Calculations on the (010) PdSr3P4 surface (Immm, orthorhombic) (thickness t = 13.6 Å) with HISS yield a density of states within about 0.2 eV of the Fermi level of 0.256 states/eV per atom.
With DFT (LDA), we obtain for InGeTe2 (R-3m, rhombohedral) a density of states within about 0.2 eV of the Fermi level of 0.405 states/eV per atom and a mean Fermi velocity of 7.694 10⁵ m/s.
Calculations on NbPt2Se3Te3 (P3m1) with HSE06+D3(BJ) yield a density of states within about 0.2 eV of the Fermi level of 0.292 states/eV per atom.
With rev-vdW-DF2, we obtain for the (100) CuAg2SbSe4 surface (I-42m, tetragonal) (thickness t = 5.7 Å) a density of states within about 0.2 eV of the Fermi level of 0.484 states/eV per atom.
With DFT (r2SCAN), we obtain for ordered Ga2S0.5Se2.5 (C2/m, monoclinic) (in the unit cell of In4SSe5) a density of states within about 0.2 eV of the Fermi level of 0.092 states/eV per atom.
Calculations on Ni2PtCo3Mn2 (Pmm2, orthorhombic) with DFT (r2SCAN) yield a density of states within about 0.2 eV of the Fermi level of 0.577 states/eV per atom, a spin polarisation near the Fermi level of -46.12 %, a shear modulus (Hill average) of 64.34 GPa, a Young's modulus (Hill average) of 172.8 GPa, a largest spin moment on one atom of 3.689 μB and a Poisson's ratio (Hill average) of 0.343.
With LAK, we obtain for InLaAgSr (P4mm, tetragonal) a density of states within about 0.2 eV of the Fermi level of 0.730 states/eV per atom.
With DFT (r2SCAN), we obtain for ZnAgTe2 (I-42d, tetragonal) (uniaxial [110] strain of +1.5%) a density of states within about 0.2 eV of the Fermi level of 0.645 states/eV per atom, an energy relative to the unstrained cell of 0.488 meV/atom and a uniaxial stress, positive in tension of 0.476 GPa.
With DFT (PBEsol), we obtain for Ga2Ba3Ge2 (Immm, orthorhombic) (-1.2% (001) biaxial strain) a density of states within about 0.2 eV of the Fermi level of 0.487 states/eV per atom, an energy relative to the unstrained cell of 2.209 meV/atom and a mean in-plane stress, positive in tension of -0.939 GPa.
Calculations on AgTaHf (P4/nmm, tetragonal) with DFT (LDA) yield a density of states within about 0.2 eV of the Fermi level of 0.859 states/eV per atom.
With rMS-RPBEl, we obtain for Hf4MoWPb2 (P4/mmm) a density of states within about 0.2 eV of the Fermi level of 0.489 states/eV per atom.
With BEEF-vdW, we obtain for the (11-20) surface of MnCuGa (P63/mmc) (8.2 Å film) a density of states within about 0.2 eV of the Fermi level of 0.710 states/eV per atom, a spin polarisation near the Fermi level of -38.62 % and a largest spin moment on one atom of 3.602 μB.
Calculations on NbTiCN (Pmma, orthorhombic) with OFR2 yield a density of states within about 0.2 eV of the Fermi level of 0.338 states/eV per atom.
With r²SCAN+rVV10, we obtain for the (10-10) Ni5Si surface (P-62m, hexagonal) (thickness t = 14.7 Å) a density of states within about 0.2 eV of the Fermi level of 1.475 states/eV per atom.
Calculations on CuAuBa2 (R3m, rhombohedral) with r²SCAN+D4 yield a density of states within about 0.2 eV of the Fermi level of 0.644 states/eV per atom and a mean Fermi velocity of 3.556 10⁵ m/s.
Calculations on Pt7Mn3 (C2/m, monoclinic) with DFT (r2SCAN) yield a density of states within about 0.2 eV of the Fermi level of 0.714 states/eV per atom, a spin polarisation near the Fermi level of 13.70 % and a largest spin moment on one atom of 4.088 μB.